DFT results

Formula, Symmetry, Method, Remark, Result
AsTe5Y5, C2/m, r2SCAN+rVV10, -, energy above hull (E_hull) 17 meV atom⁻¹; atomization energy per atom 5.09 eV per atom; N(EF) 0.33 per eV per atom; unrenormalized Sommerfeld coefficient γ0 8.7 mJ/(mol K²); density ρ 5.77 g/cm^3; formation enthalpy with spin-orbit coupling -1.695 eV per atom
YHfNi, P4/nmm, r2SCAN meta-GGA, -, energy above hull (E_hull) 18 meV atom⁻¹; atomization energy per atom 5.36 eV per atom; N(EF) 0.97 per eV per atom; unrenormalized Sommerfeld coefficient γ0 6.87 mJ/(mol K²); density ρ 8.40 g/cm^3; formation enthalpy with spin-orbit coupling -0.321 eV per atom
AlAu6Sr12, Im-3, r2SCAN meta-GGA, -, energy above hull (E_hull) 67 meV atom⁻¹; atomization energy per atom 2.92 eV per atom; N(EF) 0.80 per eV per atom; unrenormalized Sommerfeld coefficient γ0 35.9 mJ/(mol K²); density ρ 5.48 g/cm^3; formation enthalpy with spin-orbit coupling -0.515 eV per atom
Sc8Ta, I4/mmm, r2SCAN meta-GGA, -, energy above hull (E_hull) 121 meV atom⁻¹; atomization energy per atom 4.34 eV per atom; N(EF) 1.14 per eV per atom; unrenormalized Sommerfeld coefficient γ0 24.21 mJ/(mol K²); density ρ 4.18 g/cm^3; formation enthalpy with spin-orbit coupling 0.119 eV per atom
Ag5Ba2In3, Ibam, r2SCAN meta-GGA, -, energy above hull (E_hull) 39 meV atom⁻¹; atomization energy per atom 2.87 eV per atom; N(EF) 0.53 per eV per atom; unrenormalized Sommerfeld coefficient γ0 12.4 mJ/(mol K²); density ρ 7.30 g/cm^3
AgCuSc, I4mm, r2SCAN meta-GGA, -, energy above hull (E_hull) 30 meV atom⁻¹; atomization energy per atom 3.84 eV per atom; N(EF) 0.37 per eV per atom; unrenormalized Sommerfeld coefficient γ0 2.61 mJ/(mol K²); density ρ 7.16 g/cm^3
PaPd6Tl, P4/mmm, r2SCAN meta-GGA, -, energy above hull (E_hull) 0.0 meV atom⁻¹; atomization energy per atom 4.74 eV per atom; N(EF) 0.14 per eV per atom; unrenormalized Sommerfeld coefficient γ0 2.64 mJ/(mol K²); density ρ 13.07 g/cm^3; formation enthalpy with spin-orbit coupling -0.627 eV per atom
SrAu2Al5, Immm, r2SCAN meta-GGA, -, energy above hull (E_hull) 14 meV atom⁻¹; atomization energy per atom 3.83 eV per atom; N(EF) 0.26 per eV per atom; unrenormalized Sommerfeld coefficient γ0 4.88 mJ/(mol K²); density ρ 6.55 g/cm^3; formation enthalpy with spin-orbit coupling -0.530 eV per atom
Ag2Cl8HfK, P-1, r2SCAN+rVV10, -, energy above hull (E_hull) 74 meV atom⁻¹; atomization energy per atom 3.55 eV per atom; N(EF) 0.14 per eV per atom; unrenormalized Sommerfeld coefficient γ0 3.8 mJ/(mol K²); density ρ 3.87 g/cm^3; formation enthalpy with spin-orbit coupling -1.514 eV per atom
Au2Ba2P, C2/m, r2SCAN+rVV10, -, energy above hull (E_hull) 87 meV atom⁻¹; atomization energy per atom 4.02 eV per atom; N(EF) 0.47 per eV per atom; unrenormalized Sommerfeld coefficient γ0 5.50 mJ/(mol K²); density ρ 7.99 g/cm^3; formation enthalpy with spin-orbit coupling -0.888 eV per atom
Ag2O4Te, C2/m, r2SCAN meta-GGA, -, energy above hull (E_hull) 44 meV atom⁻¹; atomization energy per atom 3.40 eV per atom; N(EF) 0.05 per eV per atom; unrenormalized Sommerfeld coefficient γ0 0.91 mJ/(mol K²); density ρ 7.16 g/cm^3; formation enthalpy with spin-orbit coupling -0.624 eV per atom
La2Mg2NSb2, I4/mmm, r2SCAN meta-GGA, -, energy above hull (E_hull) 34 meV atom⁻¹; atomization energy per atom 4.19 eV per atom; N(EF) 0.30 per eV per atom; unrenormalized Sommerfeld coefficient γ0 4.97 mJ/(mol K²); density ρ 5.73 g/cm^3; formation enthalpy with spin-orbit coupling -1.172 eV per atom
Ba2MnS6Zr, P21/c, r2SCAN meta-GGA, -, energy above hull (E_hull) 93 meV atom⁻¹; atomization energy per atom 4.79 eV per atom; N(EF) 0.11 per eV per atom; unrenormalized Sommerfeld coefficient γ0 2.6 mJ/(mol K²); density ρ 4.41 g/cm^3
AlCuHfNi, P63mc, r2SCAN meta-GGA, -, energy above hull (E_hull) 10 meV atom⁻¹; atomization energy per atom 5.14 eV per atom; N(EF) 0.60 per eV per atom; unrenormalized Sommerfeld coefficient γ0 5.64 mJ/(mol K²); density ρ 9.33 g/cm^3; formation enthalpy with spin-orbit coupling -0.515 eV per atom
AuPtZr2, P21/m, r2SCAN meta-GGA, -, energy above hull (E_hull) 13 meV atom⁻¹; atomization energy per atom 6.01 eV per atom; N(EF) 0.66 per eV per atom; unrenormalized Sommerfeld coefficient γ0 6.24 mJ/(mol K²); density ρ 12.03 g/cm^3; formation enthalpy with spin-orbit coupling -0.915 eV per atom
Ca2IrNi, R3m, r2SCAN+rVV10, -, energy above hull (E_hull) 96 meV atom⁻¹; atomization energy per atom 4.45 eV per atom; N(EF) 0.90 per eV per atom; unrenormalized Sommerfeld coefficient γ0 8.48 mJ/(mol K²); density ρ 5.19 g/cm^3; formation enthalpy with spin-orbit coupling -0.208 eV per atom
Mn2NpSe6Tl3, C2/m, r2SCAN+rVV10, -, energy above hull (E_hull) 13 meV atom⁻¹; atomization energy per atom 3.83 eV per atom; N(EF) 0.31 per eV per atom; unrenormalized Sommerfeld coefficient γ0 8.8 mJ/(mol K²); density ρ 7.74 g/cm^3; formation enthalpy with spin-orbit coupling -0.867 eV per atom
B8CrTa3, P6/mmm, r2SCAN meta-GGA, -, energy above hull (E_hull) 48 meV atom⁻¹; atomization energy per atom 7.03 eV per atom; N(EF) 0.22 per eV per atom; unrenormalized Sommerfeld coefficient γ0 6.4 mJ/(mol K²); density ρ 10.66 g/cm^3; formation enthalpy with spin-orbit coupling -0.615 eV per atom
Au3Ga4La2Zn, P-4m2, r2SCAN meta-GGA, -, energy above hull (E_hull) 0.0 meV atom⁻¹; atomization energy per atom 3.82 eV per atom; N(EF) 0.41 per eV per atom; unrenormalized Sommerfeld coefficient γ0 9.6 mJ/(mol K²); density ρ 9.81 g/cm^3; formation enthalpy with spin-orbit coupling -0.752 eV per atom
Cu6YZn6, Immm, r2SCAN meta-GGA, -, energy above hull (E_hull) 20 meV atom⁻¹; atomization energy per atom 2.99 eV per atom; N(EF) 0.39 per eV per atom; unrenormalized Sommerfeld coefficient γ0 12.1 mJ/(mol K²); density ρ 7.93 g/cm^3
Zr5In4Al, P4/mmm, r2SCAN meta-GGA, -, energy above hull (E_hull) 11 meV atom⁻¹; atomization energy per atom 4.61 eV per atom; N(EF) 0.58 per eV per atom; unrenormalized Sommerfeld coefficient γ0 13.6 mJ/(mol K²); density ρ 7.31 g/cm^3
Co2FeMnP2, Pmc21, r2SCAN meta-GGA, -, energy above hull (E_hull) 53 meV atom⁻¹; atomization energy per atom 4.50 eV per atom; N(EF) 0.19 per eV per atom; unrenormalized Sommerfeld coefficient γ0 2.64 mJ/(mol K²); density ρ 7.27 g/cm^3
AuSb2Sm, P4/nmm, r2SCAN+rVV10, 4f levels left out, energy above hull (E_hull) 41 meV atom⁻¹; N(EF) 0.30 per eV per atom; unrenormalized Sommerfeld coefficient γ0 2.80 mJ/(mol K²); density ρ 10.02 g/cm^3; formation enthalpy with spin-orbit coupling -0.788 eV per atom
PPt5Sc, P4/mmm, r2SCAN meta-GGA, -, energy above hull (E_hull) 0.0 meV atom⁻¹; atomization energy per atom 6.03 eV per atom; N(EF) 0.17 per eV per atom; unrenormalized Sommerfeld coefficient γ0 2.73 mJ/(mol K²); density ρ 16.05 g/cm^3; formation enthalpy with spin-orbit coupling -0.872 eV per atom
Sb2AsP, Pm, r2SCAN+rVV10, -, energy above hull (E_hull) 48 meV atom⁻¹; atomization energy per atom 3.01 eV per atom; N(EF) 0.09 per eV per atom; unrenormalized Sommerfeld coefficient γ0 0.80 mJ/(mol K²); density ρ 5.88 g/cm^3; formation enthalpy with spin-orbit coupling 0.046 eV per atom
Fr3Os2O8, R-3m, r2SCAN meta-GGA, -, energy above hull (E_hull) 0.0 meV atom⁻¹; N(EF) 0.66 per eV per atom; unrenormalized Sommerfeld coefficient γ0 20.2 mJ/(mol K²); density ρ 6.64 g/cm^3; formation enthalpy with spin-orbit coupling -1.449 eV per atom
CuPd4Sn3Sr2, P-4m2, r2SCAN meta-GGA, -, energy above hull (E_hull) 33 meV atom⁻¹; atomization energy per atom 4.00 eV per atom; N(EF) 0.47 per eV per atom; unrenormalized Sommerfeld coefficient γ0 11.0 mJ/(mol K²); density ρ 7.63 g/cm^3; formation enthalpy with spin-orbit coupling -0.634 eV per atom
Ga3La2Ni2, C2/m, r2SCAN meta-GGA, -, energy above hull (E_hull) 78 meV atom⁻¹; atomization energy per atom 4.24 eV per atom; N(EF) 0.66 per eV per atom; unrenormalized Sommerfeld coefficient γ0 10.92 mJ/(mol K²); density ρ 7.43 g/cm^3
Ge13Rh4Tm3, Pm-3n, r2SCAN meta-GGA, -, energy above hull (E_hull) 77 meV atom⁻¹; N(EF) 0.27 per eV per atom; unrenormalized Sommerfeld coefficient γ0 13.0 mJ/(mol K²); density ρ 8.74 g/cm^3
C3La2MoW, Cm, r2SCAN meta-GGA, -, energy above hull (E_hull) 21 meV atom⁻¹; atomization energy per atom 6.58 eV per atom; N(EF) 0.32 per eV per atom; unrenormalized Sommerfeld coefficient γ0 5.18 mJ/(mol K²); density ρ 8.52 g/cm^3; formation enthalpy with spin-orbit coupling -0.249 eV per atom
CoCrPt2, I4/mmm, r2SCAN meta-GGA, -, energy above hull (E_hull) 58 meV atom⁻¹; atomization energy per atom 5.16 eV per atom; N(EF) 0.87 per eV per atom; unrenormalized Sommerfeld coefficient γ0 8.20 mJ/(mol K²); density ρ 15.01 g/cm^3; formation enthalpy with spin-orbit coupling -0.254 eV per atom
Te24Ti13, P-1, r2SCAN+rVV10, -, energy above hull (E_hull) 5 meV atom⁻¹; atomization energy per atom 4.19 eV per atom; N(EF) 0.51 per eV per atom; unrenormalized Sommerfeld coefficient γ0 44.8 mJ/(mol K²); density ρ 6.20 g/cm^3; formation enthalpy with spin-orbit coupling -0.834 eV per atom